Formula & Symmetry & Functional & Lowest energy among non-FM spin configurations, referenced to FM [meV per magnetic atom] \\
\hline
Zn$_{7}$Fe$_{22}$O$_{40}$ & P1, triclinic & r2SCAN+U & -94 \\
K$_{2}$FeO$_{3}$ & C2/c, monoclinic & r2SCAN+U & -62 \\